First-principles data

SevenNet-l3i5 (machine-learned potential) run on BiK2NbO6 [Fm-3m, no. 225] finished: lowest zone-center optical phonon frequency (negative if imaginary) = 46.92 cm^-1
PBEsol run on Al2AsGaP2 [P3m1, no. 156] finished: lowest zone-center optical phonon frequency (negative if imaginary) = 66.49 cm^-1, lattice thermal conductivity (κ_xx + κ_yy + κ_zz)/3 at 300 K = 38.95 W/(m·K), κ_L (⊥ c, 300 K) = 43.67 W/(m·K), phonon thermal conductivity along the c-axis at 300 K = 29.52 W/(m·K), κ_l,avg (300 K, no isotope scattering) = 39.50 W/(m·K)
PW91 run on MoAg [Pmma] finished: lowest zone-center optical phonon frequency (negative if imaginary) = -121.7 cm^-1
PET-MAD-S 1.6 (machine-learned potential) run on Ge2N8Si3Sn [Pm, no. 6] finished: lowest zone-center optical phonon frequency (negative if imaginary) = 90.26 cm^-1
EAM (force field) run on B2 AlCo, +2.25% strain along the [110] axis, no transverse cell relaxation finished: lowest zone-center optical phonon frequency (negative if imaginary) = 333.7 cm^-1
GFN1-xTB (tight binding) run on omega-Ti finished: lowest zone-center optical phonon frequency (negative if imaginary) = -35.12 cm^-1
PET-MAD-S 1.6 (machine-learned potential) run on Mo2Ti [I4/mmm, no. 139] finished: lowest zone-center optical phonon frequency (negative if imaginary) = 203.0 cm^-1
PBEsol run on BeMgTe3Zn [P3m1, no. 156] finished: lowest zone-center optical phonon frequency (negative if imaginary) = 35.56 cm^-1, average ε_∞ = 7.382, mean linear thermal expansivity at 300 K = 6.534 ppm/K, in-plane (⊥ c) coefficient of linear thermal expansion at 300 K = 8.248 ppm/K, CTE ∥ c at 300 K = 3.106 ppm/K, macroscopic Grüneisen parameter at 300 K = 0.662
PBEsol run on Ca2N2Pb [I4/mmm, no. 139] finished: lowest zone-center optical phonon frequency (negative if imaginary) = -50.64 cm^-1
PBEsol run on defect chalcopyrite Ga2S4Zn [I-4, no. 82] finished: lowest zone-center optical phonon frequency (negative if imaginary) = 104.2 cm^-1, lattice thermal conductivity (κ_xx + κ_yy + κ_zz)/3 at 300 K = 12.83 W/(m·K), κ_L (⊥ c, 300 K) = 11.46 W/(m·K), phonon thermal conductivity along the c-axis at 300 K = 15.57 W/(m·K), κ_l,avg (300 K, no isotope scattering) = 13.23 W/(m·K)
PET-OMat-S+D3(BJ) (machine-learned potential) run on GaTe, freestanding sheet finished: lowest zone-center optical phonon frequency (negative if imaginary) = 41.20 cm^-1
PET-OMat-S (machine-learned potential) run on C2HfTa [P4/mmm, no. 123] finished: lowest zone-center optical phonon frequency (negative if imaginary) = 159.1 cm^-1